Calculations on lithium americium titanium oxide (LiAmTi2O6) (Pmc21) with r2SCAN yield a total spin moment of 0.00 μB per formula unit.
Calculations on iron gold silicide (Fe2Au5Si) (Pbam) with HSE06 (remark: not the ground state) yield a total spin moment of 6.98 μB per formula unit.
With r2SCAN, we obtain for Y2Fe3Ir intermetallic (R-3m) a total spin moment of 6.73 μB per formula unit.
With r2SCAN, we obtain for calcium chromium rhenium oxide (Ca4Cr6ReO16) (C2) (remark: another spin order may be lower) a total spin moment of 1.00 μB per formula unit.
Calculations on TiGeMoS4 (P1) with r²SCAN+rVV10 yield a total spin moment of 0.00 μB per formula unit.
Calculations on V2SeBr3 (Ima2) with r²SCAN+U (remark: the magnetic order is undecided) yield a total spin moment of 5.00 μB per formula unit.
Calculations on americium arsenide (AmAs) (Fm-3m) with HSE06 (remark: another spin order may be lower) yield a total spin moment of 6.03 μB per formula unit.
Calculations on Mg6Te5Se (C2/m) with HSE06 yield a total spin moment of 0.00 μB per formula unit.
With vdW-DF, we obtain for cubic perovskite SrFeO3 (Pm-3m) a total spin moment of 3.53 μB per formula unit.
With r2SCAN, we obtain for Hf4W7Tc3Zn2 (P4/mmm) a total spin moment of 0.00 μB per formula unit.
Calculations on vanadium dioxide fluoride (Pmn21) with r²SCAN+U yield a total spin moment of 0.00 μB per formula unit.
With r²SCANh, we obtain for Pb(OH)Cl (Pnma) a total spin moment of 0.00 μB per formula unit.
Calculations on PbCl2 (P42/mnm) with r2SCAN yield a total spin moment of 0.00 μB per formula unit.
Calculations on vanadium(IV) sulfide (Imma) with PBE (remark: another spin order may be lower) yield a total spin moment of 1.00 μB per formula unit.
With WC, we obtain for Co5Cu intermetallic (P-3m1) (remark: another spin order may be lower) a total spin moment of 8.11 μB per formula unit.
Calculations on palladium nickel fluoride (PdNiF6) (R-3) with MN15-L yield a total spin moment of 2.0 μB per formula unit.
Calculations on CuBiSeBr2 (Pnma) with HSE06+D3 yield a total spin moment of 0.00 μB per formula unit.
Calculations on MnFePt2Ni8 intermetallic (C2/m) with HISS (remark: another spin order may be lower) yield a total spin moment of 15.68 μB per formula unit.
With r2SCAN, we obtain for VMn2PO7 (Cm) a total spin moment of 10.00 μB per formula unit.
Calculations on Li2Sr2Ni15 intermetallic (R-3m) with r2SCAN yield a total spin moment of 8.05 μB per formula unit.
With r²SCAN+U, we obtain for barium iron oxide (BaFe4O7) (Pm) a total spin moment of 0.00 μB per formula unit.
With r2SCAN, we obtain for AlAuSeS (R3m) a total spin moment of 0.00 μB per formula unit.
Calculations on cobalt ruthenium palladium silicide (CoRuPd2Si2) (P-4m2) with AM05 (remark: another spin order may be lower) yield a total spin moment of 1.60 μB per formula unit.
With r²SCAN+rVV10, we obtain for rubidium tetrabromoaurate(III) (P21/c) a total spin moment of 0.00 μB per formula unit.
With LDA, we obtain for rubidium silver ruthenium fluoride (Rb2AgRuF6) (Fm-3m) (remark: another spin order may be lower) a total spin moment of 1.0 μB per formula unit.
With TASK, we obtain for copper cobalt iodide (Cu2CoI4) (I-42m) a total spin moment of 0.00 μB per formula unit.
With r2SCAN, we obtain for BeNa2SiO4 (I-4) a total spin moment of 0.00 μB per formula unit.
Calculations on potassium yttrium niobium chloride (K2YNb6Cl18) (R-3) with r2SCAN yield a total spin moment of 1.00 μB per formula unit.
With r2SCAN, we obtain for Ba5Sb3O (I4/mcm) a total spin moment of 0.00 μB per formula unit.
Calculations on vanadium tungsten oxide (V2W4O17) (C2/m) with r²SCANh yield a total spin moment of 0.00 μB per formula unit.
Calculations on sodium barium vanadium nitride (Na2BaV4N8) (I4/mmm) with r2SCAN yield a total spin moment of 0.00 μB per formula unit.
Calculations on baddeleyite-type niobium(V) oxynitride (P21/c) with r2SCAN yield a total spin moment of 0.00 μB per formula unit.